With r²SCAN, we obtain for Sc2SnO (Pnma) (remark: metallic, and in good metals electrons carry most of the heat) a bulk-to-shear modulus ratio of 2.10, a speed of longitudinal sound waves of 5.22 km/s, a v_t of 2.82 km/s, a mean acoustic wave velocity of 3.14 km/s, a T_D of 348 K and an amorphous limit of the lattice thermal conductivity of 0.83 W/(m K).

Calculations on La2Ni3CuP4 (P-4m2) with r²SCAN (remark: metallic, and in good metals electrons carry most of the heat) yield a bulk-to-shear modulus ratio of 1.82, a speed of longitudinal sound waves of 5.79 km/s, a v_t of 3.26 km/s, a mean acoustic wave velocity of 3.63 km/s, a T_D of 431 K and an amorphous limit of the lattice thermal conductivity of 1.1 W/(m K).

Calculations on CrAl6 (Cmcm) with r²SCAN (remark: metallic, and in good metals electrons carry most of the heat) yield a bulk-to-shear modulus ratio of 1.65, a speed of longitudinal sound waves of 7.18 km/s, a v_t of 4.15 km/s, a mean acoustic wave velocity of 4.61 km/s, a T_D of 548 K and an amorphous limit of the lattice thermal conductivity of 1.4 W/(m K).

With r2SCAN+rVV10, we obtain for La2IrTe (R3m) (remark: metallic, and in good metals electrons carry most of the heat) a bulk-to-shear modulus ratio of 2.67, a speed of longitudinal sound waves of 3.53 km/s, a v_t of 1.77 km/s, a mean acoustic wave velocity of 1.98 km/s, a T_D of 190 K and an amorphous limit of the lattice thermal conductivity of 0.41 W/(m K).

With r2SCAN+rVV10, we obtain for V2MoS6 (C2/m) (remark: metallic, and in good metals electrons carry most of the heat) a bulk-to-shear modulus ratio of 1.65, a speed of longitudinal sound waves of 4.52 km/s, a v_t of 2.62 km/s, a mean acoustic wave velocity of 2.91 km/s, a T_D of 331 K and an amorphous limit of the lattice thermal conductivity of 0.80 W/(m K).

Calculations on Na3Cd2IrO6 (C2/m) with r²SCAN yield a bulk-to-shear modulus ratio of 1.99, a speed of longitudinal sound waves of 4.87 km/s, a v_t of 2.67 km/s, a mean acoustic wave velocity of 2.98 km/s, a T_D of 384 K and an amorphous limit of the lattice thermal conductivity of 1.1 W/(m K).

Calculations on BaAgAlF6 (P312) with r²SCAN yield a bulk-to-shear modulus ratio of 4.10, a speed of longitudinal sound waves of 4.17 km/s, a v_t of 1.79 km/s, a mean acoustic wave velocity of 2.02 km/s, a T_D of 238 K and an amorphous limit of the lattice thermal conductivity of 0.67 W/(m K).

Calculations on Ca4PtN (C2/c) with r²SCAN (remark: metallic, and in good metals electrons carry most of the heat) yield a bulk-to-shear modulus ratio of 2.00, a speed of longitudinal sound waves of 4.42 km/s, a v_t of 2.42 km/s, a mean acoustic wave velocity of 2.70 km/s, a T_D of 276 K and an amorphous limit of the lattice thermal conductivity of 0.61 W/(m K).